First-principles data

According to r2SCAN + SOC, electron carriers in CdSiN2 (space group No. 122) has a maximum power factor per unit relaxation time (PF/τ) at room temperature of 2.3 ×10¹⁰ W/(m K² s), a maximum power factor per unit relaxation time (PF/τ) at 600 K of 6.3 ×10¹⁰ W/(m K² s) and a maximum power factor per unit relaxation time (PF/τ) at 900 K of 11 ×10¹⁰ W/(m K² s).

At the r2SCAN + SOC level, electron carriers in lithium carbodiimide (Li2CN2) (space group No. 139) shows a peak τ-scaled power factor σS²/τ at room temperature under the constraint abs(S) ≥ 100 μV K⁻¹ of 5.3 ×10¹⁰ W/(m K² s).

According to r2SCAN + SOC, holes in Be2Ge2AsP3 (space group No. 5) (remark: The undoped crystal's own electrons and holes change the coefficient by 10 μV/K or more up to 10¹⁸ per cm³ at 900 K, and the second set's often at heavier doping and lower temperature too. Those values hang on the gap, and on giving electrons and holes the same relaxation time. r2SCAN usually makes a gap too narrow. HSE06 gives these bands a gap of 1.44 eV) has a peak τ-scaled power factor σS²/τ at room temperature under the constraint abs(S) ≥ 100 μV K⁻¹ of 10 ×10¹⁰ W/(m K² s).

At the HSE06 + SOC level, electron carriers in BiGeF5 (space group No. 1) shows a maximum power factor per unit relaxation time (PF/τ) at room temperature of 7.8 ×10¹⁰ W/(m K² s), a maximum power factor per unit relaxation time (PF/τ) at 600 K of 12 ×10¹⁰ W/(m K² s) and a maximum power factor per unit relaxation time (PF/τ) at 900 K of 13 ×10¹⁰ W/(m K² s).

At the HSE06 + SOC level, holes in Ba2CaUO6 (space group P21/c) shows a maximum power factor per unit relaxation time (PF/τ) at room temperature of 15 ×10¹⁰ W/(m K² s), a maximum power factor per unit relaxation time (PF/τ) at 600 K of 14 ×10¹⁰ W/(m K² s) and a maximum power factor per unit relaxation time (PF/τ) at 900 K of 14 ×10¹⁰ W/(m K² s).

According to HSE06 + SOC, electron carriers in titanium triselenide (TiSe3) (space group No. 11) has a maximum power factor per unit relaxation time (PF/τ) at room temperature of 26 ×10¹⁰ W/(m K² s), a maximum power factor per unit relaxation time (PF/τ) at 600 K of 80 ×10¹⁰ W/(m K² s) and a maximum power factor per unit relaxation time (PF/τ) at 900 K of 140 ×10¹⁰ W/(m K² s).

At the HSE06 + SOC level, holes in Sn2GeF6 (space group No. 2) shows a maximum power factor per unit relaxation time (PF/τ) at room temperature of 10 ×10¹⁰ W/(m K² s), a maximum power factor per unit relaxation time (PF/τ) at 600 K of 19 ×10¹⁰ W/(m K² s) and a maximum power factor per unit relaxation time (PF/τ) at 900 K of 25 ×10¹⁰ W/(m K² s).

At the r2SCAN + SOC level, holes in Sr4Ta2O9 (space group P63/m) (remark: The holes are so heavy that they may hop rather than move in bands, which the calculation assumes) shows a maximum power factor per unit relaxation time (PF/τ) at room temperature of 9.1 ×10¹⁰ W/(m K² s), a maximum power factor per unit relaxation time (PF/τ) at 600 K of 8.3 ×10¹⁰ W/(m K² s) and a maximum power factor per unit relaxation time (PF/τ) at 900 K of 8.1 ×10¹⁰ W/(m K² s).

At the HSE06 + SOC level, electrons in Ca2SnS4 (space group Pnma) shows a maximum power factor per unit relaxation time (PF/τ) at room temperature of 11 ×10¹⁰ W/(m K² s), a maximum power factor per unit relaxation time (PF/τ) at 600 K of 18 ×10¹⁰ W/(m K² s) and a maximum power factor per unit relaxation time (PF/τ) at 900 K of 22 ×10¹⁰ W/(m K² s).

At the HSE06 + SOC level, holes in Zr2ON2 (space group No. 1) shows a maximum power factor per unit relaxation time (PF/τ) at room temperature of 8.4 ×10¹⁰ W/(m K² s), a maximum power factor per unit relaxation time (PF/τ) at 600 K of 13 ×10¹⁰ W/(m K² s) and a maximum power factor per unit relaxation time (PF/τ) at 900 K of 14 ×10¹⁰ W/(m K² s).

At the HSE06 + SOC level, electron carriers in cobalt arsenic sulfide (CoAsS) (space group No. 31) shows a maximum power factor per unit relaxation time (PF/τ) at room temperature of 14 ×10¹⁰ W/(m K² s), a maximum power factor per unit relaxation time (PF/τ) at 600 K of 48 ×10¹⁰ W/(m K² s) and a maximum power factor per unit relaxation time (PF/τ) at 900 K of 87 ×10¹⁰ W/(m K² s).

According to r2SCAN + SOC, electrons in BeGeAsP (space group Cc) (remark: The undoped crystal's own electrons and holes change the coefficient by 10 μV/K or more up to 10¹⁸ per cm³ at 900 K, and the second set's often at heavier doping and lower temperature too. Those values hang on the gap, and on giving electrons and holes the same relaxation time. r2SCAN usually makes a gap too narrow. HSE06 gives these bands a gap of 1.33 eV) has a peak τ-scaled power factor σS²/τ at room temperature under the constraint abs(S) ≥ 100 μV K⁻¹ of 5.0 ×10¹⁰ W/(m K² s) and a peak τ-scaled power factor σS²/τ at 600 K under the constraint abs(S) ≥ 100 μV K⁻¹ of 19 ×10¹⁰ W/(m K² s).

According to HSE06 + SOC, holes in AuGeAs (space group No. 5) has a maximum power factor per unit relaxation time (PF/τ) at room temperature of 16 ×10¹⁰ W/(m K² s), a maximum power factor per unit relaxation time (PF/τ) at 600 K of 55 ×10¹⁰ W/(m K² s) and a maximum power factor per unit relaxation time (PF/τ) at 900 K of 99 ×10¹⁰ W/(m K² s).

According to r2SCAN + SOC, electron carriers in BiTeO4 (space group No. 5) has a maximum power factor per unit relaxation time (PF/τ) at room temperature of 9.1 ×10¹⁰ W/(m K² s), a maximum power factor per unit relaxation time (PF/τ) at 600 K of 20 ×10¹⁰ W/(m K² s) and a maximum power factor per unit relaxation time (PF/τ) at 900 K of 27 ×10¹⁰ W/(m K² s).

At the HSE06 + SOC level, holes in lithium tantalate (LiTaO3) (space group No. 62) shows a maximum power factor per unit relaxation time (PF/τ) at room temperature of 20 ×10¹⁰ W/(m K² s), a maximum power factor per unit relaxation time (PF/τ) at 600 K of 38 ×10¹⁰ W/(m K² s) and a maximum power factor per unit relaxation time (PF/τ) at 900 K of 50 ×10¹⁰ W/(m K² s).

At the r2SCAN + SOC level, electron carriers in Sr3Al2P4 (space group No. 15) shows a peak τ-scaled power factor σS²/τ at room temperature under the constraint abs(S) ≥ 100 μV K⁻¹ of 4.4 ×10¹⁰ W/(m K² s).

According to HSE06 + SOC, electron carriers in Ga4SnSb2Te (space group No. 121) has a maximum power factor per unit relaxation time (PF/τ) at room temperature of 11 ×10¹⁰ W/(m K² s), a maximum power factor per unit relaxation time (PF/τ) at 600 K of 36 ×10¹⁰ W/(m K² s) and a maximum power factor per unit relaxation time (PF/τ) at 900 K of 74 ×10¹⁰ W/(m K² s).

According to HSE06 + SOC, electron carriers in cubic diamond (carbon) has a maximum power factor per unit relaxation time (PF/τ) at room temperature of 22 ×10¹⁰ W/(m K² s), a maximum power factor per unit relaxation time (PF/τ) at 600 K of 62 ×10¹⁰ W/(m K² s) and a maximum power factor per unit relaxation time (PF/τ) at 900 K of 110 ×10¹⁰ W/(m K² s).

At the r2SCAN + SOC level, holes in KCuZrS3 (space group No. 63) (remark: The undoped crystal's own electrons and holes change the coefficient by 10 μV/K or more up to 10¹⁹ per cm³ at 900 K, and the second set's often at heavier doping and lower temperature too. Those values hang on the gap, and on giving electrons and holes the same relaxation time. r2SCAN usually makes a gap too narrow. HSE06 gives these bands a gap of 1.49 eV) shows a maximum power factor per unit relaxation time (PF/τ) at room temperature of 8.2 ×10¹⁰ W/(m K² s), a maximum power factor per unit relaxation time (PF/τ) at 600 K of 15 ×10¹⁰ W/(m K² s) and a maximum power factor per unit relaxation time (PF/τ) at 900 K of 23 ×10¹⁰ W/(m K² s).

According to HSE06 + SOC, holes in AuSiP (space group No. 160) has a maximum power factor per unit relaxation time (PF/τ) at room temperature of 110 ×10¹⁰ W/(m K² s), a maximum power factor per unit relaxation time (PF/τ) at 600 K of 200 ×10¹⁰ W/(m K² s) and a maximum power factor per unit relaxation time (PF/τ) at 900 K of 260 ×10¹⁰ W/(m K² s).

At the HSE06 + SOC level, electron carriers in Cu2MgS2 (space group No. 164) shows a peak τ-scaled power factor σS²/τ at 600 K under the constraint abs(S) ≥ 100 μV K⁻¹ of 5.0 ×10¹⁰ W/(m K² s) and a peak τ-scaled power factor σS²/τ at 900 K under the constraint abs(S) ≥ 100 μV K⁻¹ of 11 ×10¹⁰ W/(m K² s).

At the r2SCAN + SOC level, holes in alpha-Sr2V2O7 (space group P-1) (remark: The holes are so heavy that they may hop rather than move in bands, which the calculation assumes) shows a maximum power factor per unit relaxation time (PF/τ) at room temperature of 2.1 ×10¹⁰ W/(m K² s).

At the r2SCAN + SOC level, holes in BaVO2(PO4) (space group No. 14) shows a maximum power factor per unit relaxation time (PF/τ) at room temperature of 4.6 ×10¹⁰ W/(m K² s), a maximum power factor per unit relaxation time (PF/τ) at 600 K of 5.8 ×10¹⁰ W/(m K² s) and a maximum power factor per unit relaxation time (PF/τ) at 900 K of 6.4 ×10¹⁰ W/(m K² s).

At the HSE06 + SOC level, electron carriers in HgBeSe2 (space group No. 122) shows a maximum power factor per unit relaxation time (PF/τ) at room temperature of 1.6 ×10¹⁰ W/(m K² s), a maximum power factor per unit relaxation time (PF/τ) at 600 K of 4.3 ×10¹⁰ W/(m K² s) and a maximum power factor per unit relaxation time (PF/τ) at 900 K of 8.5 ×10¹⁰ W/(m K² s).

According to r2SCAN + SOC, electrons in InTe (space group R-3m) (remark: The undoped crystal's own electrons and holes change the coefficient by 10 μV/K or more up to 10¹⁸ per cm³ at 600 K and up to 10¹⁹ at 900 K, and the second set's often at heavier doping and lower temperature too. Those values hang on the gap, and on giving electrons and holes the same relaxation time. r2SCAN usually makes a gap too narrow. HSE06 gives these bands a gap of 0.84 eV) has a maximum power factor per unit relaxation time (PF/τ) at room temperature of 7.6 ×10¹⁰ W/(m K² s), a maximum power factor per unit relaxation time (PF/τ) at 600 K of 22 ×10¹⁰ W/(m K² s) and a maximum power factor per unit relaxation time (PF/τ) at 900 K of 39 ×10¹⁰ W/(m K² s).

At the r2SCAN + SOC level, electron carriers in ZnIn3AsSe4 (space group No. 1) shows a maximum power factor per unit relaxation time (PF/τ) at room temperature of 1.4 ×10¹⁰ W/(m K² s), a maximum power factor per unit relaxation time (PF/τ) at 600 K of 3.7 ×10¹⁰ W/(m K² s) and a maximum power factor per unit relaxation time (PF/τ) at 900 K of 6.6 ×10¹⁰ W/(m K² s).

According to r2SCAN + SOC, electrons in Sb2Te5 (space group C2/m) (remark: The undoped crystal's own electrons and holes change the coefficient by 10 μV/K or more up to 10¹⁹ per cm³ at 600 K and up to 10¹⁹ at 900 K, and the second set's often at heavier doping and lower temperature too. Those values hang on the gap, and on giving electrons and holes the same relaxation time. r2SCAN usually makes a gap too narrow. HSE06 gives these bands a gap of 0.49 eV) has a maximum power factor per unit relaxation time (PF/τ) at room temperature of 9.1 ×10¹⁰ W/(m K² s) and a maximum power factor per unit relaxation time (PF/τ) at 600 K of 27 ×10¹⁰ W/(m K² s).

According to HSE06 + SOC, electron carriers in TiFeRhAl (space group No. 216) has a maximum power factor per unit relaxation time (PF/τ) at room temperature of 44 ×10¹⁰ W/(m K² s), a maximum power factor per unit relaxation time (PF/τ) at 600 K of 81 ×10¹⁰ W/(m K² s) and a maximum power factor per unit relaxation time (PF/τ) at 900 K of 110 ×10¹⁰ W/(m K² s).

According to r2SCAN + SOC, holes in TiRhAs (space group Pnma) (remark: The undoped crystal's own electrons and holes change the coefficient by 10 μV/K or more up to 10²¹ per cm³ at 300 K, up to 10²¹ at 600 K and up to 10²¹ at 900 K, and the second set's often at heavier doping and lower temperature too. Those values hang on the overlap, and on giving electrons and holes the same relaxation time. r2SCAN can close a real gap. HSE06 gives these bands no gap) has a maximum power factor per unit relaxation time (PF/τ) at room temperature of 14 ×10¹⁰ W/(m K² s), a maximum power factor per unit relaxation time (PF/τ) at 600 K of 15 ×10¹⁰ W/(m K² s) and a maximum power factor per unit relaxation time (PF/τ) at 900 K of 10 ×10¹⁰ W/(m K² s).

According to HSE06 + SOC, electron carriers in CsMo3S3 (space group No. 176) has a maximum power factor per unit relaxation time (PF/τ) at 600 K of 4.6 ×10¹⁰ W/(m K² s) and a maximum power factor per unit relaxation time (PF/τ) at 900 K of 6.1 ×10¹⁰ W/(m K² s).

At the r2SCAN + SOC level, electron carriers in luzonite-type In3GaAs4 (space group No. 215) (remark: The undoped crystal's own electrons and holes change the coefficient by 10 μV/K or more up to 10¹⁸ per cm³ at 600 K and up to 10¹⁸ at 900 K, and the second set's often at heavier doping and lower temperature too. Those values hang on the gap, and on giving electrons and holes the same relaxation time. r2SCAN usually makes a gap too narrow. HSE06 gives these bands a gap of 0.48 eV) shows a maximum power factor per unit relaxation time (PF/τ) at room temperature of 0.48 ×10¹⁰ W/(m K² s), a maximum power factor per unit relaxation time (PF/τ) at 600 K of 1.8 ×10¹⁰ W/(m K² s) and a maximum power factor per unit relaxation time (PF/τ) at 900 K of 4.7 ×10¹⁰ W/(m K² s).

According to HSE06 + SOC, electron carriers in BZO (BaZrO3) (space group No. 74) has a peak τ-scaled power factor σS²/τ at room temperature under the constraint abs(S) ≥ 100 μV K⁻¹ of 12 ×10¹⁰ W/(m K² s).